Simulation summary

When Br6 Li1 Na1 Pu1 [P-31c] is calculated with r2SCAN+U, the energy above the hull (EAH) is 5 meV/atom and the crystallographic density D_x is 4.49 g/cm^3.
When Cl2 F6 K3 Ru1 [P-3m1] is calculated with DFT (r2SCAN), the energy above the hull (EAH) is 33 meV/atom, the cohesive energy is 3.69 eV atom⁻¹ and the crystallographic density D_x is 2.83 g/cm^3.
When F1 H2 Na3 [P-3m1] is calculated with DFT (r2SCAN), the energy above the hull (EAH) is 5 meV/atom, the cohesive energy is 2.63 eV atom⁻¹ and the crystallographic density D_x is 1.90 g/cm^3.
When Cs1 F5 Pd1 Rb2 [P4/mbm] is calculated with DFT (r2SCAN), the energy above the hull (EAH) is 0.0 meV/atom, the cohesive energy is 3.69 eV atom⁻¹ and the crystallographic density D_x is 4.60 g/cm^3.